Calculated properties

According to r2SCAN with HSE06 band edges, the point defect Ag_{Ge} in zinc-blende GeSi has a number of unpaired electrons (q = 0) of 1 and a number of unpaired electrons (q = -1) of 0.00.